DFT results

HSE06 gives TaNbO2I4 (Pmn21) a conventional cell volume of 480.2 Å³ and a number of formula units Z of 2.
r2SCAN+rVV10 gives ErY2In3Te6 (C2/m) a conventional cell volume of 793.2 Å³, a number of atoms in the cell of 24 and a volume per atom of 33.05 Å³.
MACE-MPA-0 (machine-learned potential) predicts that Mg2Sb3AsO12 (Cmm2) has a conventional cell volume (36 atoms) of 400.9 Å³ and a volume per atom of 11.14 Å³.
LDA gives Pt2Ti2Sr (I4/mmm) a conventional cell volume of 199.0 Å³ and a number of atoms in the cell of 10.
r²SCAN predicts that CaFe2O4-type La2BaO4 has a conventional cell volume of 502.0 Å³ and a number of formula units Z of 4.
r²SCAN gives OsIrCu2Zn4 (Amm2) a conventional cell volume of 208.3 Å³ and a number of atoms in the cell of 16.
r2SCAN0 gives B2 titanium nickelide a conventional cell volume of 27.70 Å³ and a number of atoms in the cell of 2.
r²SCAN predicts that MoO3 (I41/a) has a conventional cell volume of 974.1 Å³ and a number of atoms in the cell of 64.
r²SCAN predicts that Zr16Bi15YO56 (R-3m) has a conventional cell volume (hexagonal axes) of 3751 Å³ and a number of formula units Z of 3.
SevenNet-l3i5 (machine-learned potential) predicts that TiAg3 (I4/mmm) (remark: doubtful: it relaxed to a cell whose proportions differ from the given one's by over 8%) has a conventional cell volume of 139.8 Å³, a number of formula units Z of 2 and a volume per atom of 17.47 Å³.
r2SCAN+rVV10 gives CdMnI4 (C2/m) a conventional cell volume (12 atoms) of 419.2 Å³.
r2SCAN+U gives Cu6LaTlO8 (Fm-3m) a conventional cell volume of 844.8 Å³ and a number of formula units Z of 4.
HSE12s predicts that RuZr6Te2 (P-62m) has a conventional cell volume (9 atoms) of 192.3 Å³.
PBEsol gives Mo3W2V3 (Immm) a conventional cell volume of 231.5 Å³ and a number of formula units Z of 2.
r²SCAN gives CoLuC (P42/mmc) a conventional cell volume of 85.50 Å³ and a number of formula units Z of 2.
r2SCAN+rVV10 gives lanthanum sulfochloride (LaSCl) (R-3m) a conventional cell volume (hexagonal axes, Z = 6) of 481.7 Å³.
r²SCAN gives TiRuBi2O6 (R-3m) a conventional cell volume (hexagonal axes) of 385.0 Å³, a number of formula units Z of 3 and a volume per atom of 12.83 Å³.
r2SCAN+rVV10 gives CaI2·2H2O (C2/m) a conventional cell volume of 353.0 Å³ and a number of formula units Z of 2.
r²SCAN gives Ni9W2Cr (P-3m1) a conventional cell volume (12 atoms) of 138.6 Å³.
OFR2 gives MoMn2 (I4/mmm) (remark: doubtful) a conventional cell volume (Z = 2) of 75.92 Å³.
LDA gives scheelite-type lead molybdenum oxide a conventional cell volume (Z = 4) of 334.7 Å³ and a volume per atom of 13.95 Å³.
MS0 gives cesium tetrafluoroarsenite (CsAsF4) (C2) a conventional cell volume (12 atoms) of 258.0 Å³.
PET-OMat-S (machine-learned potential) predicts that AlGaInAs3 (Pmm2) has a conventional cell volume of 306.7 Å³ and a number of formula units Z of 2.
PBEsol gives Li3PTe2Se2 (Pc) a conventional cell volume (Z = 2) of 408.4 Å³.